Calculated properties

We ran r2SCAN+rVV10 on Ba4PBiO in I4mm, tetragonal and found that its volume of the conventional unit cell (Z = 2) is 483.9 Å³. We ran DFT-PBEsol on ZrHf4N5 in I4/m and found that its volume of the conventional unit cell is 229.1 Å³ and its number of atoms in the cell is 20. We ran DFT-PBE on Ga5AlAs6 in Cm and found that its volume of the conventional unit cell (Z = 2) is 581.5 Å³ and its volume per atom is 24.23 Å³. We ran r2SCAN+D4 on CuC4N3 in Ima2, orthorhombic and found that its volume of the conventional unit cell is 435.8 Å³, its number of atoms in the cell is 32 and its volume per atom is 13.62 Å³. When MgH4As2O8 in P-1, triclinic is calculated with DFT-PBE, the volume of the conventional unit cell (30 atoms) is 371.3 Å³. We ran GFN1-xTB (tight binding) on SnGe12Si3 in Pm and found that its volume of the conventional unit cell (16 atoms) is 388.8 Å³ and its volume per atom is 24.30 Å³. When BaC2N2Se2 in C2/c, monoclinic is calculated with PET-OMat-S (machine-learned potential), the volume of the conventional unit cell (Z = 4) is 689.9 Å³. When betaII-Li3VO4 is calculated with PBE+U, the volume of the conventional unit cell (16 atoms) is 175.4 Å³. We ran rev-vdW-DF2 on Sn5S3Se7 in P3m1 and found that its volume of the conventional unit cell is 379.2 Å³ and its number of formula units Z is 1. We ran MACE-MPA-0 (machine-learned potential) on beta-GeTe and found that its volume of the conventional unit cell is 217.0 Å³ and its number of formula units Z is 4. We ran DFT-PBE on strontium bismuth oxide (SrBi2O6) in P-31m, trigonal and found that its volume of the conventional unit cell (9 atoms) is 149.8 Å³ and its volume per atom is 16.64 Å³. When CsRb2AsO4 in I-42m is calculated with DFT-PBEsol, the volume of the conventional unit cell is 345.5 Å³ and the number of atoms in the cell is 16.